Calculated properties

Q: What does r2SCAN shifted to the HSE06 gap give for Na₃AgCl₄ in I4/mmm, no. 139?
A: The refractive index at 589 nm (across c) is 1.72 and the refractive index at 589 nm (along c) is 1.70.

Q: What does r2SCAN give for InGa₅As₆ in P3m1, no. 156 (remark: without LO-TO splitting)?
A: The top optical phonon is 278 cm⁻¹.

Task: estimate the r2SCAN result for a substitutional antimony impurity at the tungsten site in a sheet of WSe₂ (1 of 12 replaced).
Answer: lattice constant a 3.382 Å, height between the outermost atoms 3.329 Å, mean distance from the doped site to its 6 nearest neighbours 2.715 Å and change in area per atom 4.114 %

Task: estimate the PBEsol result for PbCd₂ZnSe₄ in Pm, no. 6 ((001) in-plane biaxial strain of +1.2%).
Answer: lowest optical phonon at the zone centre (negative if imaginary) 19.11 cm⁻¹

Task: estimate the LDA+U result for VNbO₄ in I-4m2, no. 119.
Answer: net moment 0.33 μB per atom

Q: What does r2SCAN give for Pt9Zn2Ga in P4/mmm?
A: The mean Bader charge (Pt) is -0.29 e, the mean Bader charge (Zn) is 0.81 e and the mean Bader charge (Ga) is 1.01 e.

Task: estimate the r2SCAN+rVV10 result for KPb2NpBr8 in P2/m.
Answer: hole mass (at 10° from [101]) 4.6 m_e and hole mass (at 12° from [10−1]) 23 m_e

Q: What does r2SCAN give for Cr₄Mg in I4/m, no. 87 (with the lattice vectors of Cr₄Al)?
A: The density of states within about 0.2 eV of the Fermi level is 0.761 states/eV per atom, the shear modulus (Hill average) is 59.14 GPa, the Young's modulus (Hill average) is 163.6 GPa, the elastic constant C11 is 299.4 GPa, the elastic constant C12 is 225.2 GPa and the elastic constant C13 is 162.7 GPa.

Task: estimate the r2SCAN+U+rVV10 result for WTeCl₉ in P-1, no. 2.
Answer: elastic constant (C44) 10.6 GPa, elastic constant (C55) 5.4 GPa, elastic constant (C66) 6.8 GPa, elastic constant (C14) 0.0 GPa, elastic constant (C15) 2.3 GPa and elastic constant (C16) -0.8 GPa

Q: What does HSE06 give for Ba4MnTaO8 in Cmmm?
A: The calculated band gap is 2.67 eV.

Task: estimate the r2SCAN result for La₂(HPO₃)₃ in Pnma, no. 62.
Answer: energy above hull 38 meV/atom, cohesive energy 5.46 eV/atom and density 4.00 g/cm³

Q: What does r2SCAN+rVV10 give for Ba₃Au₄Sb₄ in C2/m, no. 12?
A: The unscreened plasma energy of free electrons is 2.02 eV, the least unscreened plasma energy over polarisations is 1.57 eV, the lowest plasmon is 11.20 eV, the sunlight absorbed by an opaque piece is 53 %, the daylight through a 10 nm film is 32 % and the width of hyperbolic range is 0.00 eV.

Q: What does LDA give for a substitutional copper impurity at the tin site in SnSb₂Te₄ in R-3m, no. 166 (1 of 4 replaced)?
A: The calculated widest gap near the Fermi level is 0.343 eV and the calculated gap between filled and empty levels is 0.000 eV.

Q: What does r2SCAN give for Sc₃Zr₂In₃ in Immm, no. 71?
A: The mean Bader charge (Sc) is 1.25 e, the mean Bader charge (Zr) is 0.31 e and the mean Bader charge (In) is -1.46 e.

Task: estimate the r2SCAN result for PtZn₆Ga₁₂ in R-3, no. 148.
Answer: electrons per atom (filled shells, Pt 5d) 9.0, band centre from the Fermi level (filled shells, Pt 5d) -3.63 eV, electrons per atom (filled shells, Zn 3d) 9.9, band centre from the Fermi level (filled shells, Zn 3d) -7.85 eV, electrons per atom (filled shells, Ga 4s) 1.2 and band centre from the Fermi level (filled shells, Ga 4s) -6.25 eV

Task: estimate the r2SCAN+rVV10 result for the (100) surface of Cs2AgSbCl6 double perovskite in Fm-3m (ending in AgSbCl4 over Cs2Cl2 and, on the other side, ending in Cs2Cl2 over AgSbCl4).
Answer: mean surface energy 0.27 J/m² and mean tensile surface stress averaged over directions 0.4 N/m

Task: estimate the HSE06 result for Sr₂SmCu₂TaO₈ in P4/mmm, no. 123 (remark: 4f moments left out).
Answer: sizes of the largest moments within atomic spheres (Cu) 0.69 μB

Q: What does Boltzmann equation in PET-OMat, on a structure that the potential relaxed and DFT didn't give for SnO₂ in Pbcn, no. 60 (temperature: 300)?
A: The mean lattice thermal conductivity at 300 K by the Boltzmann equation in a learned potential is 21.61 W/(m K), the lattice thermal conductivity in its best direction at 300 K by the Boltzmann equation in a learned potential is 24.08 W/(m K), the lattice thermal conductivity in its worst direction at 300 K by the Boltzmann equation in a learned potential is 19.14 W/(m K), the ratio of the best direction's lattice thermal conductivity to the worst's at 300 K by the Boltzmann equation in a learned potential is 1.26, the mean lattice thermal conductivity with one isotope of each element at 300 K by the Boltzmann equation in a learned potential is 22.34 W/(m K) and the mean width of the phonons, as a share of their frequency, at 300 K by the Boltzmann equation in a learned potential is 0.83 %.
In the lab, SnO2 (P42/mnm) shows a thermal conductivity of 30.3 W/(m K) (ceramic, 311 K, 98% SnO2, bulk density 6.62 g/cm3).

Task: estimate the HSE06 result for an interstitial hydrogen atom adjacent to an interstitial hydrogen atom in hafnon (HfSiO₄).
Answer: metastable transition level above valence band (-1/-2) 3.80 eV and metastable transition level below conduction band (-1/-2) 3.44 eV

Task: estimate the r2SCAN result for Ta5MnRu6 in Immm.
Answer: mean Bader charge (Ta) 1.25 e, mean Bader charge (Mn) 0.68 e and mean Bader charge (Ru) -1.15 e

Task: estimate the r2SCAN result for Mg₄Pd₂Sn₅ in P2/m, no. 10.
Answer: permittivity at 633 nm (ε1) -22 and permittivity at 633 nm (ε2) 23

Task: estimate the r2SCAN+rVV10 result for Bi3InTe6 in Cm.
Answer: energy of formation -0.29 eV per atom

Q: What does r2SCAN+U give for RbBe2VF8 in R-3?
A: The quadrupole coupling size (Be) is 0.526 MHz, the highest NQR line (Be) is 0.263 MHz, the field gradient Vzz (V) is 8.14 ×10²¹ V/m², the field gradient's asymmetry (V) is 0.00, the quadrupole coupling size (V) is 10.2 MHz and the highest NQR line (V) is 2.19 MHz.

Task: estimate the r2SCAN result for Li₂ScIrO₆ in P2₁/c, no. 14.
Answer: states at the Fermi level per eV per atom of its element (Sc 3d) 0.039, states at the Fermi level per eV per atom of its element (Ir 5d) 0.81 and states at the Fermi level per eV per atom of its element (O 2p) 0.25